Computed values

With r²SCAN, we obtain for AgAu2Zn3 (#65) a stiffness matrix element C44 of 59.6 GPa, a stiffness matrix element C55 of 54.7 GPa and a stiffness matrix element C66 of 6.8 GPa. With r²SCAN, we obtain for Ca6Cu16N (Im-3m) a stiffness matrix element C11 of 130 GPa, a stiffness matrix element C12 of 67.6 GPa and a stiffness matrix element C44 of 45.0 GPa. Calculations on BaCuNiF7 (#5) with r2SCAN+U yield a stiffness matrix element C11 of 141 GPa, a stiffness matrix element C12 of 42.6 GPa, a stiffness matrix element C13 of 46.8 GPa, a stiffness matrix element C22 of 106 GPa, a stiffness matrix element C23 of 55.8 GPa and a stiffness matrix element C33 of 95.3 GPa. Calculations on double perovskite LiLa2ReO6 with r²SCAN yield a stiffness matrix element C11 of 198 GPa, a stiffness matrix element C12 of 89.0 GPa, a stiffness matrix element C13 of 79.3 GPa, a stiffness matrix element C22 of 117 GPa, a stiffness matrix element C23 of 72.1 GPa and a stiffness matrix element C33 of 198 GPa. With r²SCAN, we obtain for PdPt6Cu (#123) a stiffness matrix element C11 of 323 GPa, a stiffness matrix element C12 of 215 GPa, a stiffness matrix element C13 of 210 GPa, a stiffness matrix element C33 of 323 GPa, a stiffness matrix element C44 of 97.2 GPa and a stiffness matrix element C66 of 100 GPa. Calculations on Bi2Ge3S6 (#160) with r2SCAN+rVV10 yield a stiffness matrix element C11 of 75.8 GPa, a stiffness matrix element C12 of 29.8 GPa, a stiffness matrix element C13 of 15.7 GPa, a stiffness matrix element C33 of 34.8 GPa, a stiffness matrix element C44 of 21.4 GPa and a stiffness matrix element C14 of -11.9 GPa. Calculations on Mg2Mn3O8 (#12) with r2SCAN+U yield a stiffness matrix element C44 of 106 GPa, a stiffness matrix element C55 of 51.0 GPa, a stiffness matrix element C66 of 38.2 GPa, a stiffness matrix element C15 of 24.4 GPa, a stiffness matrix element C25 of -12.1 GPa and a stiffness matrix element C35 of -74.2 GPa. Calculations on Ba4Ca3 (#139) with r²SCAN yield a stiffness matrix element C11 of 18.0 GPa, a stiffness matrix element C12 of 8.5 GPa, a stiffness matrix element C13 of 8.9 GPa, a stiffness matrix element C33 of 16.0 GPa, a stiffness matrix element C44 of 11.2 GPa and a stiffness matrix element C66 of 10.5 GPa. With r2SCAN+rVV10, we obtain for Sr4LaSe5 (I4/mmm) a stiffness matrix element C11 of 93.8 GPa, a stiffness matrix element C12 of 49.5 GPa, a stiffness matrix element C13 of 15.0 GPa, a stiffness matrix element C33 of 122 GPa, a stiffness matrix element C44 of 22.8 GPa and a stiffness matrix element C66 of 56.8 GPa. With r2SCAN+U, we obtain for VB2O4 (#15) a stiffness matrix element C11 of 359 GPa, a stiffness matrix element C12 of 123 GPa, a stiffness matrix element C13 of 95.7 GPa, a stiffness matrix element C22 of 329 GPa, a stiffness matrix element C23 of 142 GPa and a stiffness matrix element C33 of 422 GPa. Calculations on MgPt2Ga (P4/mmm) with r²SCAN yield a stiffness matrix element C11 of 255 GPa, a stiffness matrix element C12 of 145 GPa, a stiffness matrix element C13 of 126 GPa, a stiffness matrix element C33 of 240 GPa, a stiffness matrix element C44 of 71.1 GPa and a stiffness matrix element C66 of 128 GPa. With r2SCAN+rVV10, we obtain for C24H42As2Br2Pd (#2) a stiffness matrix element C11 of 21.2 GPa, a stiffness matrix element C12 of 9.5 GPa, a stiffness matrix element C13 of 11.3 GPa, a stiffness matrix element C22 of 18.2 GPa, a stiffness matrix element C23 of 7.8 GPa and a stiffness matrix element C33 of 16.0 GPa. With r²SCAN, we obtain for YIrSi2 (Immm) a stiffness matrix element C11 of 241 GPa, a stiffness matrix element C12 of 71.3 GPa, a stiffness matrix element C13 of 123 GPa, a stiffness matrix element C22 of 304 GPa, a stiffness matrix element C23 of 87.1 GPa and a stiffness matrix element C33 of 227 GPa. Calculations on PdPtCu6 (#123) with r²SCAN yield a stiffness matrix element C11 of 222 GPa, a stiffness matrix element C12 of 159 GPa, a stiffness matrix element C13 of 158 GPa, a stiffness matrix element C33 of 221 GPa, a stiffness matrix element C44 of 84.9 GPa and a stiffness matrix element C66 of 86.5 GPa. Calculations on Co2O(PO4) (#15) with r2SCAN+U yield a stiffness matrix element C11 of 279 GPa, a stiffness matrix element C12 of 124 GPa, a stiffness matrix element C13 of 103 GPa, a stiffness matrix element C22 of 264 GPa, a stiffness matrix element C23 of 100 GPa and a stiffness matrix element C33 of 219 GPa. With r²SCAN, we obtain for Mn3Se2S2 (#2) a stiffness matrix element C11 of 84.2 GPa, a stiffness matrix element C12 of 41.0 GPa, a stiffness matrix element C13 of 31.3 GPa, a stiffness matrix element C22 of 111 GPa, a stiffness matrix element C23 of 35.8 GPa and a stiffness matrix element C33 of 76.2 GPa. With r²SCAN, we obtain for MnTi3S6 (#148) a stiffness matrix element C11 of 141 GPa, a stiffness matrix element C12 of 26.4 GPa, a stiffness matrix element C13 of 24.4 GPa, a stiffness matrix element C33 of 88.4 GPa, a stiffness matrix element C44 of 36.0 GPa and a stiffness matrix element C14 of -0.8 GPa. With r2SCAN+rVV10, we obtain for C14H8Mn2N12W (#2) a stiffness matrix element C24 of 3.8 GPa, a stiffness matrix element C25 of 1.0 GPa, a stiffness matrix element C26 of 1.6 GPa, a stiffness matrix element C34 of -5.0 GPa, a stiffness matrix element C35 of -7.0 GPa and a stiffness matrix element C36 of 3.9 GPa. Calculations on NiTi2O5 (#63) with r2SCAN+U yield a stiffness matrix element C11 of 349 GPa, a stiffness matrix element C12 of 159 GPa, a stiffness matrix element C13 of 118 GPa, a stiffness matrix element C22 of 285 GPa, a stiffness matrix element C23 of 107 GPa and a stiffness matrix element C33 of 283 GPa. With r2SCAN+rVV10, we obtain for BaZnSnSb2 (#36) a stiffness matrix element C44 of 15.9 GPa, a stiffness matrix element C55 of 25.1 GPa and a stiffness matrix element C66 of 39.7 GPa. With r2SCAN+U, we obtain for MnPtHfO6 (#102) a stiffness matrix element C11 of 282 GPa, a stiffness matrix element C12 of 225 GPa, a stiffness matrix element C13 of 173 GPa, a stiffness matrix element C33 of 434 GPa, a stiffness matrix element C44 of 102 GPa and a stiffness matrix element C66 of 225 GPa. With r2SCAN+U and HSE06, we obtain for CaZnNiF6 (P42nm) a stiffness matrix element C11 of 121 GPa, a stiffness matrix element C12 of 95.2 GPa, a stiffness matrix element C13 of 78.2 GPa, a stiffness matrix element C33 of 180 GPa, a stiffness matrix element C44 of 28.1 GPa and a stiffness matrix element C66 of 83.2 GPa. Calculations on SrZnNi(PO4)2 (#2) with r2SCAN+U yield a stiffness matrix element C11 of 200 GPa, a stiffness matrix element C12 of 67.6 GPa, a stiffness matrix element C13 of 67.4 GPa, a stiffness matrix element C22 of 114 GPa, a stiffness matrix element C23 of 62.6 GPa and a stiffness matrix element C33 of 152 GPa. Calculations on Sc5Co4Ga (#123) with r²SCAN yield a stiffness matrix element C11 of 184 GPa, a stiffness matrix element C12 of 50.1 GPa, a stiffness matrix element C13 of 56.3 GPa, a stiffness matrix element C33 of 164 GPa, a stiffness matrix element C44 of 63.8 GPa and a stiffness matrix element C66 of 66.6 GPa. Calculations on YAu3Al2 (#65) with r²SCAN yield a stiffness matrix element C44 of 56.0 GPa, a stiffness matrix element C55 of 47.7 GPa and a stiffness matrix element C66 of 48.2 GPa. Calculations on LaCuZn2 (#63) with r²SCAN yield a stiffness matrix element C11 of 119 GPa, a stiffness matrix element C12 of 60.4 GPa, a stiffness matrix element C13 of 67.8 GPa, a stiffness matrix element C22 of 105 GPa, a stiffness matrix element C23 of 46.0 GPa and a stiffness matrix element C33 of 99.6 GPa. Calculations on C4H18Cl6Hg3N2O2S2 (#2) with r2SCAN+rVV10 yield a stiffness matrix element C44 of 7.5 GPa, a stiffness matrix element C55 of 14.3 GPa, a stiffness matrix element C66 of 10.9 GPa, a stiffness matrix element C14 of 0.2 GPa, a stiffness matrix element C15 of 3.4 GPa and a stiffness matrix element C16 of -1.3 GPa. Calculations on Mn5Ge3B (#193) with r²SCAN yield a stiffness matrix element C11 of 267 GPa, a stiffness matrix element C12 of 84.3 GPa, a stiffness matrix element C13 of 65.5 GPa, a stiffness matrix element C33 of 263 GPa and a stiffness matrix element C44 of 74.3 GPa. Calculations on RuVCl6 (#157) with r2SCAN+U+rVV10 yield a stiffness matrix element C11 of 26.2 GPa, a stiffness matrix element C12 of 6.6 GPa, a stiffness matrix element C13 of 5.0 GPa, a stiffness matrix element C33 of 101 GPa, a stiffness matrix element C44 of 3.7 GPa and a stiffness matrix element C15 of 0.1 GPa. Calculations on Na2Zn(SeO4)2·2H2O (#2) with r²SCAN yield a stiffness matrix element C45 of 0.5 GPa, a stiffness matrix element C46 of -0.8 GPa and a stiffness matrix element C56 of 2.4 GPa. With r2SCAN+U, we obtain for LiSrCoF6 (P21/c) a stiffness matrix element C46 of -8.0 GPa. With r²SCAN, we obtain for LaTaN2 (#62) a stiffness matrix element C11 of 436 GPa, a stiffness matrix element C12 of 134 GPa, a stiffness matrix element C13 of 132 GPa, a stiffness matrix element C22 of 283 GPa, a stiffness matrix element C23 of 138 GPa and a stiffness matrix element C33 of 384 GPa.